{"formula": "ordered SiAs0.5P0.5", "sg": "P-6m2, No. 187", "case": "temperature: 300", "xc": "Boltzmann equation in r2SCAN+rVV10", "mean lattice thermal conductivity at 300 K by the Boltzmann equation in r2SCAN [W/(m K)]": 71.38, "lattice thermal conductivity in its worst direction at 300 K by the Boltzmann equation in r2SCAN [W/(m K)]": 2.50, "ratio of the lattice thermal conductivity in r2SCAN with dispersion forces at 300 K in the best direction to that in the worst": 42.4, "mean width of the phonons, as a share of their frequency, in r2SCAN with dispersion forces at 300 K [%]": 0.3, "share of the lattice thermal conductivity that is tunnelling between modes at 300 K by the Boltzmann equation in r2SCAN [%]": 0.04}
{"formula": "Al2HfSi", "sg": "Cmcm, No. 63", "xc": "DFT-r2SCAN", "absorption of a small sphere in water (400 to 700 nm) [μm²/μm³]": 8.9, "absorption of a small sphere in water (700 to 1350 nm) [μm²/μm³]": 2.5}
{"formula": "CaZnBi2", "sg": "I4/mmm", "xc": "r2SCAN+rVV10", "absorption of a small sphere in water (400 to 700 nm) [μm²/μm³]": 8.3, "absorption of a small sphere in water (700 to 1350 nm) [μm²/μm³]": 7.7}
{"formula": "CrErO6Te", "sg": "P-31c, No. 163", "xc": "r2SCAN+U", "volume [Å³/atom]": 12.1}
{"formula": "MnS5Sr2Y", "sg": "Cmc21, No. 36", "case": "temperature: 300 K", "xc": "DFT-r2SCAN", "median speed (heat carriers along the worst direction) [km/s]": 1.9, "median lifetime (heat carriers along the worst direction) [ps]": 12}
{"formula": "CeAgIBr4", "sg": "C2/m", "xc": "r2SCAN+rVV10", "energy above hull [meV/atom]": 140, "cohesive energy [eV/atom]": 3.36, "density [g/cm³]": 4.59, "formation energy with spin-orbit coupling [eV/atom]": -1.233}
{"formula": "C20H17ClN2O4", "sg": "P1, No. 1", "xc": "r2SCAN+rVV10 shifted to the HSE06 gap", "onset of direct absorption at 1 per μm [eV]": 4.17, "theoretical onset above band gap [eV]": 0.04, "onset of direct absorption at 10 per μm [eV]": 4.17, "direct absorption at 589 nm [per μm]": 0.00, "efficiency of an ideal solar cell 0.5 μm thick by direct absorption [%]": 0.0}
{"formula": "Co2Pt5Ni3", "sg": "C2/m", "xc": "EAM (force field)", "bulk modulus [GPa]": 222}